Calculated properties

We ran rVV10 on FTi (R-3m) and found that its cell volume V (hexagonal axes) is 160.7 Å³, its number of atoms in the cell is 12 and its volume per atom is 13.39 Å³.

When AsCuFeO5 (C2/c) is calculated with r2SCAN+U, the cell volume V is 378.6 Å³ and the number of formula units Z is 4.

We ran DFT (r2SCAN) on C3Nb2Zr (P-3m1) and found that its cell volume V (6 atoms) is 70.80 Å³.

We ran rev-vdW-DF2 on Lu4SiCCl4 (P2/m) and found that its cell volume V is 221.1 Å³ and its number of formula units Z is 1.

We ran DFT (r2SCAN) on MoO8PbTl2W (R3m) and found that its cell volume V (hexagonal axes) is 689.8 Å³ and its number of atoms in the cell is 39.

When MgN3Zr2 (Pnma) is calculated with DFT (r2SCAN), the cell volume V is 277.7 Å³ and the number of atoms in the cell is 24.

When CaCu5-type LaNi5 is calculated with revTPSS, the cell volume V (6 atoms) is 82.08 Å³ and the volume per atom is 13.68 Å³.

When C12H14MgN4O10 (P-1) is calculated with r2SCAN+rVV10, the cell volume V is 372.7 Å³, the number of formula units Z is 1 and the volume per atom is 9.090 Å³.

When BaSrBiCl (Cm) is calculated with HISS, the cell volume V (8 atoms) is 308.7 Å³.

We ran DFT (r2SCAN) on AgBaLi2Zn (I4mm) and found that its cell volume V is 252.1 Å³ and its number of formula units Z is 2.

When Ga2Ti5V (Pm) is calculated with DFT-PBEsol, the cell volume V (Z = 2) is 243.8 Å³.

When MgMn3Te4 (P63/mmc) is calculated with DFT (r2SCAN), the cell volume V (16 atoms) is 400.3 Å³.

We ran DFT (r2SCAN) on In3Al3N4P2 (P3m1) and found that its cell volume V (12 atoms) is 191.6 Å³.

We ran MS-PBEl on Ga6N3P2As (Pmm2) and found that its cell volume V is 191.9 Å³ and its number of atoms in the cell is 12.

We ran DFT-PBEsol on YZrZn6 (P-6m2) and found that its cell volume V is 132.9 Å³, its number of formula units Z is 1 and its volume per atom is 16.62 Å³.

When B15K7Lu2O30Sr (R32) is calculated with DFT (r2SCAN), the cell volume V (hexagonal axes, Z = 3) is 2252 Å³.

We ran OFR2 on MgZn5S3Se3 (P3m1) and found that its cell volume V is 256.1 Å³ and its number of formula units Z is 1.

We ran DFT (LDA) on PdTa (P4/nmm) and found that its cell volume V is 62.92 Å³, its number of atoms in the cell is 4 and its volume per atom is 15.73 Å³.

When Al2AsP (P-4m2) is calculated with DFT-PBEsol, the cell volume V is 86.44 Å³ and the number of atoms in the cell is 4.

We ran DFT (r2SCAN) on GeSc (P21/m) and found that its cell volume V is 76.23 Å³ and its number of atoms in the cell is 4.

We ran DFT (r2SCAN) on HfN3Ti2 (I4/mmm) and found that its cell volume V (Z = 2) is 124.1 Å³.

When LiHF2 (R-3m) is calculated with DFT-PBEsol, the cell volume V (hexagonal axes) is 101.6 Å³ and the number of formula units Z is 3.

When MoS4V (Amm2) is calculated with r2SCAN+D3(BJ), the cell volume V (12 atoms) is 209.8 Å³.

When CrN2W (Pmm2) is calculated with DFT (LDA) (remark: doubtful), the cell volume V is 35.67 Å³, the number of atoms in the cell is 4 and the volume per atom is 8.918 Å³.

We ran DFT (r2SCAN) on Co6NbTa (P-6m2) and found that its cell volume V is 93.89 Å³, its number of atoms in the cell is 8 and its volume per atom is 11.74 Å³.

When Co2IrNiSi4 (Pm) is calculated with PET-OMat-S (machine-learned potential), the cell volume V is 100.3 Å³, the number of atoms in the cell is 8 and the volume per atom is 12.53 Å³.

We ran DFT-PBEsol on Co7Ti (P-6m2) (remark: doubtful) and found that its cell volume V is 86.13 Å³ and its number of formula units Z is 1.

When FeTa3 (Pm-3n) is calculated with PET-OMat-S (machine-learned potential), the cell volume V is 131.5 Å³, the number of formula units Z is 2 and the volume per atom is 16.43 Å³.

We ran DFT-PBE on CsAlS2 (Fddd) and found that its cell volume V (64 atoms) is 2086 Å³ and its volume per atom is 32.60 Å³.

When P2ScZr (R-3m) is calculated with DFT-PBEsol, the cell volume V (hexagonal axes, 12 atoms) is 215.2 Å³.

When SrZnSiTe4 (I222) is calculated with r2SCAN+rVV10, the cell volume V is 449.3 Å³ and the number of atoms in the cell is 14.

When CoCrP2 (P21/m) is calculated with PET-OMat-S (machine-learned potential), the cell volume V (Z = 2) is 94.58 Å³.